First-principles data

1. Tm$_2$PtN$_2$ (space group I4/mmm): hybrid DFT (HSE06) (remark: 4f moments left out) total spin moment 0.00 μB per formula unit
2. Mg$_3$WO$_6$ (space group P2$_1$/c): r²SCAN+rVV10 magnetic moment 0.00 μB per formula unit